We ran r2SCAN with HSE06 band edges on Nb on Ti's site in TiSn7O16 (Immm) (remark: further charges may be stable) and found that its (+/0) donor level above the valence band is 2.62 eV.